r2SCAN with HSE06 band edges run on ZrO2 in Pca21, C on Zr's site (remark: further charges may be stable) finished: ZPL energy for electron capture by the +1 charge state = 4.56 eV, lattice reorganization energy λ (e⁻ capture, initial q = +1) = 1.14 eV, mean phonon energy ħω for electron capture at q = +1 = 60 meV, lower bound on the HR factor for electron capture at charge +1 = 19.1, classical barrier height E_b for radiationless electron capture at defect charge +1 = 2.56 eV, E_em (radiative e⁻ capture, initial charge +1) = 3.42 eV
r2SCAN+U run on Ba4LaPu3O12 in No. 12 finished: net magnetic moment μ = 0.00 μ_B/atom
r2SCAN with HSE06 band edges run on BaMgO2 in No. 63, missing Ba atom (remark: further charges may be stable) finished: ZPL energy for electron capture by the -1 charge state = 3.47 eV, lattice reorganization energy λ (e⁻ capture, initial q = -1) = 0.89 eV, mean phonon energy ħω for electron capture at q = -1 = 48 meV, lower bound on the HR factor for electron capture at charge -1 = 18.4, classical barrier height E_b for radiationless electron capture at defect charge -1 = 1.88 eV, E_em (radiative e⁻ capture, initial charge -1) = 2.58 eV
r2SCAN+rVV10 run on Bi(01-12) (R-3m) covered by PdCoO2(0001) (R-3m), lattice match 2 finished: work of separation W_sep = 3.08 J/m², minimum atom–atom distance between film and substrate = 2.59 Å, V_CPD = 0.662 eV
HSE06 run on SrHAsO4·H2O in No. 61 finished: calculated lowest direct bandgap = 6.17 eV, calculated E_g (with SOC) = 6.16 eV
r²SCAN run on CuFe2O4 in No. 91 finished: shear modulus of elasticity = 63 GPa, Young's modulus = 169 GPa; vs measured: CuFe2O4 (phase not stated): Young's modulus 150 GPa (298 K, approximate)
HSE06 run on CaTiO3 (10-11) surface in No. 148, slab thickness = 4.4 Å finished: conduction band minimum below the vacuum level = 1.03 eV
r²SCAN run on NiPt3Zn4 in No. 139, H in an interstitial position finished: binding energy of a single interstitial H atom = -0.47 eV, relaxation volume of one H interstitial = 3.8 Å³, net cell magnetic moment change ΔM for one added H atom = 0.00 μ_B
r2SCAN+rVV10 run on TiTaSe in No. 129 finished: calculated E_g (with SOC) = 0.00 eV
PBEsol run on CaAg5AlGa in Cmcm finished: atomic volume = 17.8 Å3/atom
r2SCAN+rVV10 with HSE06 band edges run on ZrMo2O8(001) (C2/c) on a CuGaSe2(110) (I-42d) substrate finished: valence band discontinuity ΔE_v (positive if higher in ZrMo2O8) = -3.55 eV, conduction band discontinuity ΔE_c (positive if higher in ZrMo2O8) = -0.579 eV
PBEsol run on TiZrZn2 in P4/mmm finished: softest optical mode frequency at q = 0 (negative if unstable) = 150.0 cm-1